trirutile O6Ta2V, Nb_V, 1/4 substitution | revPBE0 (remark: not the ground state) | theoretical largest eigenvalue gap in the neighborhood of the Fermi level 0.339 eV | theoretical HOMO-LUMO energy gap ΔE_HL 0.000 eV | cell spin magnetic moment 8 Bohr magnetons | maximum spin magnetic moment on a single atom 2.373 Bohr magnetons
Nb2PdTa7 (P-1) | DFT-r2SCAN | imaginary part of the dielectric constant due to interband transitions at 3 eV 15 | imaginary part of the dielectric constant due to interband transitions at 5 eV 15
Cs2TaBr5Cl (I4mm) | DFT-HSE06 | largest absolute integrated magnetization in any Ta atomic sphere 0.54 Bohr magnetons
CaLa4Sb5 (Immm) | r²SCAN+rVV10 | 5d-projected electron count per La site in the occupied bands 2.0 | 4f-projected electron count per La site in the occupied bands 0.1 | E_F-referenced center of mass of the occupied La 4f partial DOS -0.72 eV | 5s-projected electron count per Sb site in the occupied bands 1.6 | E_F-referenced center of mass of the occupied Sb 5s partial DOS -8.02 eV | 5p-projected electron count per Sb site in the occupied bands 4.0